DFT results

tetragonal B2Ru5SiW2 (P4/mbm, No. 127) by r²SCAN => bulk modulus 332 GPa
triclinic C15H13Br2ClN2O3 (P-1, No. 2) by r2SCAN + SOC => r2SCAN gap with the coupling 2.29 eV
CaPS3 (P21/c), Sb substituting for S (site 2 of 3), 1 in 24 by MS2 (remark: doubtful: differences from other cells or methods may come from unequal k-meshes, smearings or other settings) => largest spin moment on one atom 0.289 μB
triclinic BaCu2S3SeSi (P1, No. 1) by r²SCAN => field gradient Vzz (Se) 22.0 ×10²¹ V/m², field gradient's asymmetry (Se) 0.63
cubic CH4 (I-43m, No. 217), at 1.5 GPa by HSE06+D3 (remark: doubtful: the pseudopotential, basis or grid may have caused an error) => lowest optical phonon at the zone centre (negative if imaginary) 208.6 cm⁻¹
orthorhombic Cu2S4SnZn (Pmn2_1, No. 31), (210) surface, terminated by Cu2S4SnZn over Cu2S4SnZn by r²SCAN => surface energy 0.5 J/m²
monoclinic Bi3Fe2O9Sc (C2/m, No. 12) by HSE06 => largest spin moment on one atom 4.098 μB
CuZn2AlS4 (I-42m), Dy on Cu's site by r2SCAN with HSE06 band edges (remark: further charges may be stable) => zero phonon line (hole capture at charge 0) 2.19 eV, relaxation energy (hole capture at charge 0) 0.92 eV, mean phonon energy (hole capture at charge 0) 26 meV, classical barrier to nonradiative capture (hole capture at charge 0) 0.44 eV, emission peak if radiative (hole capture at charge 0) 1.27 eV, emission width at 300 K (hole capture at charge 0) 0.53 eV
F-43m CdTe(100) on Fm-3m RbCl(100) by r2SCAN+rVV10 => work of separation 0.32 J/m², shortest distance across 2.74 Å, interface dipole 1.02 eV
monoclinic As2O8SrZr (C2/m, No. 12), conduction electrons by r2SCAN + SOC => Seebeck coefficient at 300 K (doping 1e+18 per cm³) -561 μV/K, Seebeck coefficient at 300 K (doping 1e+19 per cm³) -363 μV/K, Seebeck coefficient at 300 K (doping 1e+20 per cm³) -173 μV/K, Seebeck coefficient at 300 K (doping 1e+21 per cm³) -30 μV/K
orthorhombic MnTa5 (Cmmm, No. 65) by PBEsol+DMFT => largest lasting moment of a d shell in the paramagnet 0.223 μB, largest instantaneous moment of a d shell 1.921 μB, mass enhancement of the quasiparticles 1.068
tetragonal AlCa2FeO3P (P4/nmm, No. 129), neutral Va_O, site 4f at 0.75 0.25 0.29, O-rich by r²SCAN => defect formation energy 6.2 eV
sphalerite TeZn, -2.4% uniaxial strain along [110] by r²SCAN => energy relative to the unstrained cell 3.817 meV/atom, uniaxial stress, positive in tension -1.754 GPa
orthorhombic O4SbSc (Cmmm, No. 65) by r²SCAN => bulk modulus 193 GPa
rhombohedral Al2Ga2Ni3 (R-3m, No. 166) by r²SCAN => energy of formation -0.5 eV per atom
Ag2CuRhF6 (P21/c) by r²SCAN => electrons per atom (filled shells, F 2p) 5.6, band centre from the valence band top (filled shells, F 2p) -6.09 eV
NbS3-I, F_S, site 2i at 0.04 0.13 0.84 by r2SCAN+rVV10 with HSE06 band edges => unpaired electrons (charge 0) 1, unpaired electrons (charge -1) 0.00
monoclinic AlGaLi2S2Se2 (C2, No. 5), on the lattice of Li2InAlSe2S2 by PBEsol => calculated smallest direct gap 1.806 eV
rhombohedral MnScSe3 (R-3, No. 148) by HSE06 => calculated gap of one spin 2.14 eV
tetragonal CeMgNSb (P4/nmm, No. 129) by r2SCAN shifted to the HSE06 gap => calculated onset above band gap 0.04 eV, onset of direct absorption at 10 per μm 1.10 eV, direct absorption at 589 nm 41 per μm, efficiency of an ideal solar cell 0.5 μm thick by direct absorption 24.3 %
wurtzite GaN (P63mc), O on N's site next to P on N's site by r²SCAN => lowest energy found relative to the nearest pair (charge +1, 4.5 Å apart) 0.07 eV
orthorhombic Au2O7Te2 (Pba2, No. 32) by r2SCAN+rVV10 => bulk modulus 44 GPa
orthorhombic AlBa2InTe5 (Cmc2_1, No. 36), at 300 K by r2SCAN+rVV10 => lattice thermal conductivity (a) 1.2 W/(m K), lattice thermal conductivity (b) 0.39 W/(m K), lattice thermal conductivity (c) 0.58 W/(m K)
β-Ge3N4, +3.6% shear strain between [1-100] and [11-20] by PBEsol => calculated smallest direct gap 1.954 eV